DFT results

[DFT (PBE)] CH₂-bridged silicon dimer with NC (left) and F (right) terminations at +1.5% strain: strain and steric energy = 0.45 eV per dimer
[isotropic Eliashberg theory in PBEsol] Hf₂V₃Os [R-3m]: superconducting transition temperature from isotropic Eliashberg theory = 0.0 K
[PBEsol with the coupling to phonons] Y5GaAl2Si7 [P-6m2]: γ = 23.25 mJ/(mol K²)
[DFT (r2SCAN)] TlFeF₆ [Fm-3m]: volumetric mass density = 4.57 g/cm3, energy above the lowest-energy combination of other phases = 50 meV/atom, cohesive energy per atom = 3.77 eV atom⁻¹
[DFT (r2SCAN)] Lu₂YB₆ [P6/mmm]: volumetric mass density = 8.12 g/cm3, energy above the lowest-energy combination of other phases = 2 meV/atom, cohesive energy per atom = 6.27 eV atom⁻¹, total density of states (TDOS) at E_F = 0.27 per eV per atom
[HSE06, on the structure from r2SCAN+rVV10, of the electrons alone, at long wavelengths] Rb2BrCl5 [R-3m]: HSE06 birefringence = 0.663, index of refraction calculated with HSE06 = 1.809
[DFT (r2SCAN)] Zn₂Ga₂Te₅ [Imm2], temperature: 300, grain: 50: fraction of bulk lattice thermal conductivity retained at a grain size of 50 nm at 300 K (r2SCAN) = 51 %
[DFT (r2SCAN)] ScPtCu₄ [F-43m]: formation energy per atom = -0.42 eV atom⁻¹
[r2SCAN+rVV10] ZnWN₂ [P6₃/mmc]: volumetric mass density = 11.79 g/cm3, cohesive energy per atom = 5.40 eV atom⁻¹
[DFT (r2SCAN)] Na4Ti3OsO12 [P21/c]: magnetic moment = 0.00 Bohr magnetons per atom
[rVV10] AlIn3Se4 [P1], sheet, 2 layers: cleavage energy = 0.45 J m⁻²
[optB86b-vdW] LuZrO₃Cl [P4/nmm]: magnetic moment = 0.00 Bohr magnetons per atom
[DFT (PBEsol)] La₄O₄TeSe [P4/mmm], temperature: 300: largest eigenvalue of the κ_l tensor at 300 K (Peierls–Boltzmann equation, DFT-PBEsol) = 8.29 W/(m·K), PBEsol lattice thermal conductivity along the least conductive direction at 300 K = 2.43 W/(m·K), PBEsol lattice thermal conductivity anisotropy κ_max/κ_min at 300 K = 3.4, directionally averaged isotopically pure lattice thermal conductivity κ_lat at 300 K from the Boltzmann transport equation with the PBEsol functional = 6.42 W/(m·K), average fractional linewidth Γ/ω at T = 300 K from the phonon BTE with PBEsol force constants = 1.8 %, MFP above which phonons contribute half of κ_L at 300 K from the Boltzmann transport equation with PBEsol = 13.6 nm
[DFT (r2SCAN)] Li₂O (dilithium oxide) [P6₃mc]: magnetic moment = 0.00 Bohr magnetons per atom
[DFT (r2SCAN)] LiB (lithium monoboride) [P6₃/mmc]: atomic volume = 10.8 Å³/atom
[DFT (r2SCAN)] CsMoCl₆ [R-3m]: formation energy per atom = -1.40 eV atom⁻¹
[DFT (PBE)] L12 Pd3Pt [Pm-3m]: volumetric mass density = 13.91 g/cm3, energy above the lowest-energy combination of other phases = -1 meV/atom, cohesive energy per atom = 4.19 eV atom⁻¹, total density of states (TDOS) at E_F = 2.31 per eV per atom
[DFT (PBE)] Sr2RhH5 [I4mm]: formation energy per atom = -0.56 eV atom⁻¹
[PET-OMat-S (machine-learned potential)] GdNiSi [P4/nmm]: wavenumber of the lowest-lying optical phonon at the Brillouin zone centre (negative if imaginary) = 99.29 cm⁻¹
[DFT (r2SCAN)] WOCl3 [P-421m]: magnetic moment = 0.00 Bohr magnetons per atom
[DFT (PBE)] KNi₂As₂ [I4/mmm]: atomic volume = 20.6 Å³/atom
[DFT (PBE)] Ba₂Mg₂Ti₃O₁₀ [P4/mmm]: formation energy per atom = -2.88 eV atom⁻¹
[DFT (r2SCAN)] rocksalt titanium(III) nitride: e-ph coupling constant = 0.761, mean free path of electrons at 300 K = 3.696 nm
[MACE-MPA-0 (machine-learned potential)] Ga₃InSb₄ [Cm]: G_VRH = 23.98 GPa, aggregate Young's modulus Y (VRH) = 61.40 GPa
[r2SCAN+D4] AgH₂F₃ [Immm]: CBM effective mass = 0.59 m_e
[DFT (PBE)] TaW₃ [Cmmm]: atomic volume = 16.6 Å³/atom
[DFT (PBE)] CuGaF6 [R-3]: volumetric mass density = 4.25 g/cm3, energy above the lowest-energy combination of other phases = 20 meV/atom, cohesive energy per atom = 3.57 eV atom⁻¹
[DFT (r2SCAN)] W₃FeB₃ [Cmcm], nonmagnetic calculation: volumetric mass density = 14.82 g/cm3, cohesive energy per atom = 7.09 eV atom⁻¹, total density of states (TDOS) at E_F = 0.56 per eV per atom
[HSE06+D3] Rb2Te [Pnma]: magnetic moment = 0.00 Bohr magnetons per atom
[r2SCAN+rVV10] NiMnFeO₄ [Imma]: maximum local moment m_max = 3.54 Bohr magnetons, J_s = 0.16 T, absolute DOS spin polarization at E_F = 100 %, energetic preference for ferromagnetism over the lowest-lying alternative ordering = -251 meV per magnetic atom
[DFT (PBEsol)] Ti₂RuCu [P4/mmm]: direction-averaged resistivity scaling figure of merit (ρ_0λ) = 8.828 10⁻¹⁶ Ω m², resistivity–mean free path product in the basal plane = 9.394 10⁻¹⁶ Ω m², (ρλ)_c = 7.879 10⁻¹⁶ Ω m², ν_VRH = 0.337, polycrystalline longitudinal elastic wave velocity v_l = 5.944 km/s, speed of sound (shear waves, polycrystal) = 2.950 km/s
[hybrid DFT (HSE06)] NbI₃Br [C2/m]: calculated direct gap E_g^dir = 1.41 eV